With r2SCAN, we obtain for Ru$_2$YbP$_2$ in I4/mmm a unit-cell volume (10 atoms) of 155.6 Å³ and a volume per atom of 15.56 Å³.
With r2SCAN+rVV10, we obtain for TlPt$_6$KB$_2$ in P6/mmm a unit-cell volume (Z = 1) of 156.3 Å³ and a volume per atom of 15.63 Å³.
Calculations on GaCl$_2$ in Cm with rev-vdW-DF2 (remark: doubtful: it relaxed to a cell whose proportions differ from the given one's by over 8%) yield a volume of the conventional unit cell of 337.4 Å³, a number of atoms in the cell of 12 and a volume per atom of 28.12 Å³.
Calculations on ordered BaScAuTe$_{2.5}$Se$_{0.5}$ in Pm with r2SCAN yield a conventional cell volume of 366.8 Å³, a number of atoms in the cell of 12 and a volume per atom of 30.57 Å³.
With r2SCAN+rVV10, we obtain for PdO$_2$Cl$_2$ in P$\bar{1}$ a unit cell volume of 102.2 Å³, a number of atoms in the cell of 5 and a volume per atom of 20.45 Å³.
Calculations on AgCoY$_2$Sb$_2$ in R3m with PBEsol yield a unit cell volume (hexagonal axes) of 400.3 Å³, a number of atoms in the cell of 18 and a volume per atom of 22.24 Å³.
With MS-B86bl, we obtain for ordered TiGa$_{0.5}$Al$_{0.5}$ in Fm$\bar{3}$m a unit cell volume of 254.7 Å³, a number of atoms in the cell of 16 and a volume per atom of 15.92 Å³.
Calculations on MoVN in P4/nmm with HISS yield a cell volume V of 64.43 Å³ and a number of formula units Z of 2.
Calculations on TiTaNbMo3 in Cmm2 with r2SCAN yield a volume of the unit cell of 197.3 Å³ and a number of formula units Z of 2.
With LDA, we obtain for HfSrO$_3$ in P4/mbm a unit cell volume of 131.4 Å³ and a number of atoms in the cell of 10.
With r2SCAN+rVV10, we obtain for Sn$_2$Cs$_2$O$_3$ in R3m a cell volume (hexagonal axes, 21 atoms) of 559.4 Å³.
With PBE+D3, we obtain for Sn$_2$Ge$_5$Si in Ama2 a cell volume of 852.2 Å³ and a number of formula units Z of 4.
Calculations on NbVCAs in P63mc with r2SCAN yield a unit-cell volume (8 atoms) of 104.6 Å³ and a volume per atom of 13.08 Å³.
Calculations on SnPu$_3$ in P4mm with MACE-MPA-0 (machine-learned potential) (remark: doubtful) yield a unit cell volume (Z = 1) of 103.4 Å³.
With PBEsol, we obtain for FeZr$_3$ in Cmcm a unit cell volume (Z = 4) of 306.8 Å³.
Calculations on V$_3$LaO$_9$ in P6$_3$/m with r2SCAN yield a cell volume of 429.5 Å³ and a number of formula units Z of 2.
Calculations on NbTaCN in P3m1 with PET-OMAD-S (machine-learned potential) yield a unit cell volume (4 atoms) of 42.63 Å³.
Calculations on Li3Cr3TiO8 in R-3m with r2SCAN+U yield a conventional cell volume (hexagonal axes) of 428.4 Å³ and a number of formula units Z of 3.
Calculations on ordered ZnSiAs$_{0.5}$P$_{1.5}$ in C2 with r2SCAN+rVV10 yield a cell volume V (16 atoms) of 309.6 Å³.
With MS1, we obtain for InAlPBi in Pmc21 a conventional cell volume of 227.1 Å³, a number of formula units Z of 2 and a volume per atom of 28.39 Å³.
Calculations on AlIn$_4$As$_3$Sb$_2$ in Imm2 with r2SCAN yield a cell volume V of 597.1 Å³ and a number of formula units Z of 2.
Calculations on CaGe$_4$O$_9$ in C2 with rigid-ion Morse (force field) yield a volume of the conventional unit cell of 358.2 Å³ and a number of atoms in the cell of 28.
With r2SCAN, we obtain for Al$_2$B$_4$SbPAs$_4$ in Cm a unit-cell volume of 405.4 Å³ and a number of atoms in the cell of 24.
Calculations on wakefieldite (VYO$_4$) with HISS+SOC yield a cell volume of 314.4 Å³, a number of atoms in the cell of 24 and a volume per atom of 13.10 Å³.
Calculations on Ni$_6$WTa in P$\bar{6}$m2 with PBEsol yield a volume of the conventional unit cell of 93.57 Å³ and a number of formula units Z of 1.
Calculations on Ba2SrMoO6 in P21/c with PBEsol yield a unit cell volume of 309.0 Å³ and a number of atoms in the cell of 20.
With MACE-MPA-0+D3(BJ) (machine-learned potential), we obtain for Ga$_3$As$_2$Sb in Pm a volume of the conventional unit cell (12 atoms) of 296.0 Å³.
Calculations on Pd$_5$MgP$_4$ in I4/mcm with r2SCAN+rVV10 yield a unit cell volume (40 atoms) of 616.0 Å³.
Calculations on LaRbO$_2$ in R$\bar{3}$m with r2SCAN yield a conventional cell volume (hexagonal axes) of 237.2 Å³ and a number of atoms in the cell of 12.
With PBEsol, we obtain for BiNd$_2$O$_2$ in I4/mmm a volume of the conventional unit cell (10 atoms) of 218.3 Å³.
Calculations on CoO$_2$H in Cm with r2SCAN+U yield a cell volume V (Z = 6) of 169.7 Å³.
With PBEsol, we obtain for CrIr5 in P-62m a unit cell volume (6 atoms) of 81.64 Å³.